First-principles data

With r2SCAN+U, we obtain for MnGaTaO6 (space group P42nm) (remark: without LO-TO splitting) a highest Γ-point phonon frequency of 846 cm-1.